{"formula": "hexagonal BaPdO3", "sg": "P6_3cm, No. 185", "xc": "r2SCAN", "largest shear thickness coupling k2 [%]": 0.2, "largest clamped film e31f [C/m²]": 0.17, "largest harvesting figure [GPa]": 0.15}
{"formula": "zinc-blende GeSi", "case": "point defect V(Ge)", "xc": "r2SCAN with HSE06 band edges", "unpaired electrons (charge 0)": 0.00, "unpaired electrons (charge -1)": 1, "unpaired electrons (charge -2)": 0.00}
{"formula": "tetragonal CO2", "sg": "P4_2/mnm, No. 136", "case": "initial symmetry P42/mnm", "xc": "HSE06", "remark": "doubtful: it includes the strain energy of another functional's geometry", "formation energy [eV/atom]": -1.33}
{"formula": "GaP", "case": "S(P)–S(P) complex", "xc": "r2SCAN", "remark": "the host may rearrange around S_P–S_P(0)", "transition level above valence band (+2/0) [eV]": 1.36}
{"formula": "tetragonal HfAu2", "sg": "I4/mmm, No. 139", "xc": "r2SCAN", "volume [Å³/atom]": 18.3}
{"formula": "orthorhombic NbMnB4", "sg": "Immm, No. 71", "xc": "r2SCAN", "remark": "the magnetic order is undecided", "largest atomic moment [μB]": 3.40, "magnetisation [T]": 0.74, "size of the spin polarisation at Fermi level [%]": 9, "lead of parallel spins over the best other order [meV per magnetic atom]": 3}
{"formula": "beta-CoSO4", "xc": "r2SCAN+U and HSE06", "static dielectric constant": 7.5}
{"formula": "LaY4P5", "sg": "Immm", "xc": "r2SCAN", "volume [Å³/atom]": 24.0}
{"formula": "MnGe2Te4", "sg": "R-3m", "case": "at 300 K", "xc": "r2SCAN+rVV10", "remark": "metallic, and in good metals electrons carry most of the heat; the lattice part leaves out scattering by electrons, so may be too high", "lattice thermal conductivity within one 100 nm grain (a) [W/(m K)]": 3.5, "lattice thermal conductivity within one 100 nm grain (b) [W/(m K)]": 3.5, "lattice thermal conductivity within one 100 nm grain (c) [W/(m K)]": 0.45}
{"formula": "monoclinic Ca7CuPt2O12", "sg": "C2, No. 5", "xc": "r2SCAN shifted to the HSE06 gap", "refractive index at 589 nm (along b)": 2.05, "refractive index at 589 nm (at 34° from c)": 2.06, "refractive index at 589 nm (at 35° from a)": 2.14}
{"formula": "Ag2GeS2Te", "sg": "Cmc21", "xc": "PBEsol", "hole mass (harmonic mean over directions) [m_e]": 0.128}
{"formula": "tetragonal MnFe2In3", "sg": "P4/mmm, No. 123", "xc": "PBEsol", "lattice constant a [Å]": 2.907, "lattice constant c [Å]": 11.37, "density [g/cm³]": 8.834, "mean distance to the nearest neighbour [Å]": 2.787, "mean distance from In to its 8 nearest neighbours [Å]": 2.796}
{"formula": "La2Zn5Pb", "sg": "Cmcm", "xc": "r2SCAN", "nearest neighbours (Zn–Zn) [Å]": 2.55, "nearest neighbours (Zn–Pb) [Å]": 2.74, "nearest neighbours (La–Zn) [Å]": 3.15}
{"formula": "film of a-Hf0.7Ta0.3O2.15 on single-layer molybdenum disulfide", "xc": "r2SCAN", "remark": "a learned potential made the glass; this method failed its lab check", "insulator density [g/cm³]": 8.324, "insulator's optical permittivity": 4.123}
{"formula": "tetragonal Pm3Nb2N6", "sg": "I4/mmm, No. 139", "xc": "PBEsol+DMFT at 600 K", "remark": "4f levels left out", "magnetic ions' share of the states at the poorer edge of the gap by DMFT, taken as 0 if there is no gap or a wide band sets it [%]": 0.00}
{"formula": "orthorhombic C10H16B2Cl6P2", "sg": "Cmc2_1, No. 36", "xc": "r2SCAN+rVV10", "energy above hull [meV/atom]": 35, "cohesive energy [eV/atom]": 4.34, "density [g/cm³]": 1.55}